Computed values

crystal & space group & theory & result \\
\hline
Ga₄SbAs₃ & P4̄3m & MACE-MPA-0 (machine-learned potential) & cell volume 201.2 Å³; number of formula units Z 1 \\
L21 TiCu₂Al & - & r2SCAN-L & cell volume 215.3 Å³; number of atoms in the cell 16; volume per atom 13.46 Å³ \\
Ta-Nb-Bi compound TaNbBi₂ & Cm & GGA-PBEsol & cell volume 357.7 Å³; number of formula units Z 4 \\
L12 ZrAl₃ & Pm3̄m & r²SCAN & cell volume 68.20 Å³; number of formula units Z 1; volume per atom 17.05 Å³ \\
Ti₄AgCdC₂ (titanium silver cadmium carbide) & P6̄m2 & r²SCAN & cell volume 116.1 Å³; number of atoms in the cell 8; volume per atom 14.51 Å³ \\
Ta₂NbC₃ (tantalum niobium carbide) & I4/mmm & PET-OMAD-S (machine-learned potential) & cell volume (12 atoms) 131.7 Å³; volume per atom 10.97 Å³ \\
LaRhPt & Imma & r2SCAN+SOC & cell volume (12 atoms) 231.1 Å³ \\
AsAlNSb & R3m & GGA-PBE & cell volume (hexagonal axes) 252.1 Å³; number of atoms in the cell 12 \\
ScAl₂N₃ (scandium aluminum nitride) & Imm2 & r²SCAN & cell volume (12 atoms) 139.9 Å³ \\
Zr-Pt-Zn-In compound ZrPtZnIn & F4̄3m & r²SCAN & cell volume (16 atoms) 286.2 Å³ \\
MnN (manganese nitride) & P1̄ & r²SCAN & cell volume (Z = 4) 90.48 Å³ \\
Ge2SSe & P21/m & vdW-DF-cx & cell volume (8 atoms) 178.8 Å³; volume per atom 22.35 Å³ \\